[PBE force theorem, Monte Carlo] CoRh9 (C2/m), transition: Néel: AFM transition temperature T_N from force-theorem Jij = 93 K
[PBE force theorem, Monte Carlo] CsCoFeO4 (P312), transition: Néel: AFM transition temperature T_N from force-theorem Jij = 1817 K